DFT results

| compound | space group | method | result |
|---|---|---|---|
| LaWMo3N5 | P4mm | r2SCAN | total magnetic moment per formula unit 0.00 μB |
| AgCu₆O₈ | Fm3̄m, No. 225 | r2SCAN | net moment per formula unit 0.14 μB |